DFT results

1. Hf2 N5 W3 (space group R$\bar{3}$m): PET-OMAD-S (machine-learned potential) conventional cell volume (hexagonal axes) 315.8 Å³, number of atoms in the cell 30
2. cadmium chromium selenide spinel: CHGNet 0.3.0 (machine-learned potential) unit-cell volume 1283 Å³, number of formula units Z 8
3. Ag1 Al1 (space group P3m1): PBE unit-cell volume (Z = 4) 136.1 Å³, volume per atom 17.01 Å³
4. C9H10ClN3O (space group P-1): r2SCAN+rVV10 unit cell volume 436.3 Å³, number of formula units Z 2
5. SrBiO3 (space group R-3): BEEF-vdW unit cell volume (hexagonal axes, Z = 6) 493.3 Å³
6. TaNbP2 (space group P-6m2): LDA unit-cell volume 61.06 Å³, number of formula units Z 1
7. Au5Bi2 (space group C2/m): r2SCAN unit cell volume (28 atoms) 607.0 Å³
8. PbBi16O19(SO3)7 (space group P1): HSE06 cell volume 989.4 Å³, number of formula units Z 1
9. Sr3Cr2O8 (space group R-3m): RPBE unit cell volume (hexagonal axes, 39 atoms) 582.7 Å³, volume per atom 14.94 Å³
10. Pt1 S2 Se2 Ta1 (space group P2/m): rev-vdW-DF2 volume of the unit cell (Z = 1) 125.4 Å³, volume per atom 20.90 Å³
11. Au1 Ti1 Zn2 (space group P4/mmm): HSE06 unit cell volume 63.30 Å³, number of atoms in the cell 4
12. Al2 C1 O1 Ti6 (space group P4/mbm): r2SCAN conventional cell volume 282.4 Å³, number of atoms in the cell 20
13. C16H14N4O4 (space group P21/c): r2SCAN+rVV10 unit cell volume (Z = 2) 726.6 Å³
14. SbSBr (space group Pnma): vdW-DF3-opt2 unit-cell volume (12 atoms) 316.9 Å³, volume per atom 26.41 Å³
15. Ag1 Al1 Hg2 Te4 (space group I$\bar{4}$): r2SCAN+rVV10 cell volume 518.9 Å³, number of formula units Z 2, volume per atom 32.43 Å³
16. Sr2Pb2SmCu3O8 (space group P4/mmm): r2SCAN unit cell volume (16 atoms) 231.5 Å³
17. Si5Ge3 (space group P1): Tersoff (force field) conventional cell volume 154.1 Å³, number of atoms in the cell 8
18. Cr1 Mg3 O12 S2 (space group I4$_1$/amd): r2SCAN cell volume (72 atoms) 758.2 Å³, volume per atom 10.53 Å³
19. Ge1 K1 Sb1 (space group P6$_3$mc): HSE06 cell volume V (Z = 2) 193.4 Å³
20. Cu1 Lu3 O6 (space group P$\bar{1}$): PBEsol cell volume 120.5 Å³, number of formula units Z 1
21. C1 F1 N2 Sc1 (space group Amm2): HSE06 volume of the unit cell (10 atoms) 126.6 Å³
22. C4 Nb2 Ta1 Ti1 (space group P2/m): r2SCAN volume of the conventional unit cell (Z = 1) 87.60 Å³
23. Al2TaNbO8 (space group Cm): WC unit cell volume 284.7 Å³, number of formula units Z 2
24. ordered In$_{0.2}$Ga$_{0.4}$Al$_{0.4}$As (space group Imm2): SevenNet-l3i5 (machine-learned potential) unit-cell volume (20 atoms) 498.2 Å³
25. Be3 Hg2 Te6 Zn1 (space group P3m1): SevenNet-l3i5+D3(BJ) (machine-learned potential) volume of the conventional unit cell 326.1 Å³, number of atoms in the cell 12
26. Ag1 Ca1 P1 (space group P$\bar{6}$2m): LDA cell volume 167.7 Å³, number of atoms in the cell 9
27. Co1 Ta5 (space group P2/m): r2SCAN unit-cell volume (6 atoms) 101.0 Å³
28. TlAsP2Se6 (space group P21): PBEsol unit-cell volume (Z = 2) 514.2 Å³
29. Zr5Sn3O (space group P63/mcm): r2SCAN volume of the conventional unit cell (18 atoms) 355.5 Å³
30. Ca1 Ga2 (space group R$\bar{3}$m): rev-vdW-DF2 volume of the conventional unit cell (hexagonal axes) 221.0 Å³, number of atoms in the cell 9
31. kesterite CuAgZnSnSe$_4$: r2SCAN conventional cell volume (Z = 2) 394.6 Å³
32. In2GaAlO6 (space group R3): SevenNet-0 (machine-learned potential) unit-cell volume (hexagonal axes) 337.9 Å³, number of atoms in the cell 30